Computed values

## TlAlSi2Te6 [P1]
HSEsol results
volume of the conventional unit cell: 325.9 Å³
number of atoms in the cell: 10

## NaCl-type CaTe
HSE06 results
cell volume (Z = 4): 259.8 Å³
volume per atom: 32.48 Å³

## NaC3 [P63/mmc]
r²SCAN+rVV10 results
unit cell volume: 244.5 Å³
number of atoms in the cell: 16

## cubic CaScPt2 [Fm-3m]
GGA-PBEsol results
unit cell volume (Z = 4): 295.5 Å³

## face-centered cubic Co
r²SCAN results
unit cell volume: 43.44 Å³
number of atoms in the cell: 4
volume per atom: 10.86 Å³

## La6PtSe3S2 [C2/m]
r²SCAN+rVV10 results
unit cell volume (24 atoms): 653.0 Å³
volume per atom: 27.21 Å³

## monoclinic Zr2Au4Zn3 [C2/m]
PET-MAD-S 1.6 (machine-learned potential) results
unit cell volume: 317.9 Å³
number of formula units Z: 2
volume per atom: 17.66 Å³

## orthorhombic BaH2TeO2F4 [Pmn21]
r²SCAN results
cell volume V: 273.0 Å³
number of formula units Z: 2